{"formula": "monoclinic AgBi2", "sg": "C2/m, No. 12", "xc": "r2SCAN+rVV10", "Ag-4d N(EF) per eV per Ag atom": 0.060, "Bi-6s N(EF) per eV per Bi atom": 0.030, "Bi-6p N(EF) per eV per Bi atom": 0.50}
{"formula": "cubic LiMgPtSn", "sg": "F-43m, No. 216", "xc": "r2SCAN", "Pt-5d N(EF) per eV per Pt atom": 0.21, "Sn-5s N(EF) per eV per Sn atom": 0.039, "Sn-5p N(EF) per eV per Sn atom": 0.55}
{"formula": "tetragonal ThIr2Zn2", "sg": "P4/mmm, No. 123", "xc": "r2SCAN", "Th-6d N(EF) per eV per Th atom": 0.48, "Th-5f N(EF) per eV per Th atom": 0.14, "Ir-5d N(EF) per eV per Ir atom": 0.34, "Zn-3d N(EF) per eV per Zn atom": 0.008}
{"formula": "orthorhombic YSc2Te", "sg": "Cmcm, No. 63", "xc": "r2SCAN+rVV10", "Y-4d N(EF) per eV per Y atom": 0.73, "Sc-3d N(EF) per eV per Sc atom": 0.97, "Te-5s N(EF) per eV per Te atom": 0.007, "Te-5p N(EF) per eV per Te atom": 0.059}
{"formula": "Mg5NiAg2", "sg": "Pbam", "xc": "r2SCAN", "Ni-3d N(EF) per eV per Ni atom": 0.62, "Ag-4d N(EF) per eV per Ag atom": 0.026}
{"formula": "trigonal Sc3Mg2In", "sg": "P-3m1, No. 164", "xc": "r2SCAN", "Sc-3d N(EF) per eV per Sc atom": 1.24, "In-5s N(EF) per eV per In atom": 0.008, "In-5p N(EF) per eV per In atom": 0.20}
{"formula": "SrLa4In5", "sg": "P4/mmm", "xc": "r2SCAN", "Sr-4d N(EF) per eV per Sr atom": 0.42, "La-5d N(EF) per eV per La atom": 0.62, "La-4f N(EF) per eV per La atom": 0.067, "In-5s N(EF) per eV per In atom": 0.040, "In-5p N(EF) per eV per In atom": 0.27}
{"formula": "trigonal TlCr2Br6", "sg": "P-31m, No. 162", "xc": "r2SCAN+U+rVV10", "Tl-6s N(EF) per eV per Tl atom": 0.030, "Tl-6p N(EF) per eV per Tl atom": 0.072, "Cr-3d N(EF) per eV per Cr atom": 0.90, "Br-4p N(EF) per eV per Br atom": 0.21}
{"formula": "monoclinic Ba2LaZrO6", "sg": "C2/m, No. 12", "xc": "r2SCAN", "Ba-5d N(EF) per eV per Ba atom": 0.049, "La-5d N(EF) per eV per La atom": 0.027, "La-4f N(EF) per eV per La atom": 0.12, "Zr-4d N(EF) per eV per Zr atom": 0.018, "O-2p N(EF) per eV per O atom": 1.00}
{"formula": "monoclinic Ca2Si9B36C", "sg": "Cm, No. 8", "xc": "r2SCAN", "Ca-3d N(EF) per eV per Ca atom": 0.094, "Si-3p N(EF) per eV per Si atom": 0.51, "B-2p N(EF) per eV per B atom": 0.17, "C-2p N(EF) per eV per C atom": 0.40}
{"formula": "monoclinic Ca2ScTcO6", "sg": "P2_1/c, No. 14", "xc": "r2SCAN", "Ca-3d N(EF) per eV per Ca atom": 0.023, "Sc-3d N(EF) per eV per Sc atom": 0.017, "Tc-4d N(EF) per eV per Tc atom": 0.92, "O-2p N(EF) per eV per O atom": 0.12}
{"formula": "tetragonal ScFePH", "sg": "P4/nmm, No. 129", "xc": "r2SCAN", "Sc-3d N(EF) per eV per Sc atom": 0.27, "Fe-3d N(EF) per eV per Fe atom": 0.27, "P-3p N(EF) per eV per P atom": 0.090, "H-1s N(EF) per eV per H atom": 0.009}
{"formula": "tetragonal Ag5Zn4Ga", "sg": "P4/mmm, No. 123", "xc": "r2SCAN", "Ag-4d N(EF) per eV per Ag atom": 0.036, "Zn-3d N(EF) per eV per Zn atom": 0.004, "Ga-4s N(EF) per eV per Ga atom": 0.12, "Ga-4p N(EF) per eV per Ga atom": 0.32}
{"formula": "cubic Ca2Ni21B6", "sg": "Fm-3m, No. 225", "xc": "r2SCAN", "Ca-3d N(EF) per eV per Ca atom": 0.12, "Ni-3d N(EF) per eV per Ni atom": 0.71, "B-2p N(EF) per eV per B atom": 0.16}
{"formula": "tetragonal MnFeSn4", "sg": "I4/mcm, No. 140", "xc": "r2SCAN", "Mn-3d N(EF) per eV per Mn atom": 0.27, "Fe-3d N(EF) per eV per Fe atom": 0.38, "Sn-5s N(EF) per eV per Sn atom": 0.045, "Sn-5p N(EF) per eV per Sn atom": 0.17}
{"formula": "hexagonal Hf3GeC2", "sg": "P6_3/mmc, No. 194", "xc": "r2SCAN", "Hf-5d N(EF) per eV per Hf atom": 0.36, "Ge-4s N(EF) per eV per Ge atom": 0.017, "Ge-4p N(EF) per eV per Ge atom": 0.22, "C-2p N(EF) per eV per C atom": 0.063}
{"formula": "orthorhombic TiNiRhPd", "sg": "Pmmm, No. 47", "xc": "r2SCAN", "Ti-3d N(EF) per eV per Ti atom": 0.23, "Ni-3d N(EF) per eV per Ni atom": 0.74, "Rh-4d N(EF) per eV per Rh atom": 0.48, "Pd-4d N(EF) per eV per Pd atom": 0.27}
{"formula": "tetragonal ordered VW0.5Mo2.5", "sg": "I4/mmm, No. 139", "xc": "r2SCAN", "V-3d N(EF) per eV per V atom": 0.43, "W-5d N(EF) per eV per W atom": 0.24, "Mo-4d N(EF) per eV per Mo atom": 0.34}
{"formula": "tetragonal YScIn", "sg": "I4mm, No. 107", "xc": "r2SCAN", "Y-4d N(EF) per eV per Y atom": 0.57, "Sc-3d N(EF) per eV per Sc atom": 0.60, "In-5s N(EF) per eV per In atom": 0.014, "In-5p N(EF) per eV per In atom": 0.23}
{"formula": "tetragonal Ca5Mg4", "sg": "I4/mmm, No. 139", "xc": "r2SCAN", "Ca-3d N(EF) per eV per Ca atom": 0.66}
{"formula": "tetragonal Ca3ScZn4", "sg": "P4/mmm, No. 123", "xc": "r2SCAN", "Ca-3d N(EF) per eV per Ca atom": 0.56, "Sc-3d N(EF) per eV per Sc atom": 1.12, "Zn-3d N(EF) per eV per Zn atom": 0.008}
{"formula": "rhombohedral Mg2Ti2Pt3", "sg": "R3m, No. 160", "xc": "r2SCAN", "Ti-3d N(EF) per eV per Ti atom": 0.051, "Pt-5d N(EF) per eV per Pt atom": 0.014}
{"formula": "Ti2Co3Pt3", "sg": "Pmmm", "xc": "r2SCAN", "Ti-3d N(EF) per eV per Ti atom": 0.18, "Co-3d N(EF) per eV per Co atom": 0.49, "Pt-5d N(EF) per eV per Pt atom": 0.087}
{"formula": "monoclinic BaSr2BiO6", "sg": "P2_1/c, No. 14", "xc": "r2SCAN", "Ba-5d N(EF) per eV per Ba atom": 0.025, "Sr-4d N(EF) per eV per Sr atom": 0.021, "Bi-6s N(EF) per eV per Bi atom": 0.002, "Bi-6p N(EF) per eV per Bi atom": 0.002, "O-2p N(EF) per eV per O atom": 0.43}